Within r2SCAN, tetragonal Rh4MgY2Si3 (space group P-4m2) is found to have a unscreened plasma energy of free electrons of 3.90 eV, a least unscreened plasma energy over polarisations of 3.46 eV, a lowest plasmon of 17.47 eV, a plasmonic quality −ε1/ε2 at 633 nm of 0.00, a sunlight absorbed by an opaque piece of 41 % and a daylight through a 10 nm film of 27 %.